At the r²SCAN+U level, CrYO4F (space group P21/c, no. 14) shows a magnetic moment of 0.00 μB per formula unit.

According to r²SCAN+D4, RhSc3S6 (space group C2/c, no. 15) has a net moment of 0.00 μB/formula unit.

According to DFT-r2SCAN, AlMnZr (space group Amm2, no. 38) has a net moment per formula unit of 1.15 μB.

According to DFT-r2SCAN, HgPbCa3O6 (space group R-3c, no. 167) has a total magnetic moment of 0.00 μB per formula unit.

According to DFT-PBE, Li11O2Br7 (space group I4/mmm, no. 139) has a total magnetic moment of 0.00 μB/formula unit.

According to DFT (LDA), NiCoFe (space group I4mm, no. 107) has a magnetic moment per formula unit of 4.82 μB.

According to DFT-PBEsol, zinc-blende nickel oxide (remark: another spin order may be lower) has a total spin moment of 1.71 μB per formula unit.

According to DFT-r2SCAN, Pt5Cr (space group P4/mmm, no. 123) (remark: another spin order may be lower) has a magnetic moment of 2.20 μB per formula unit.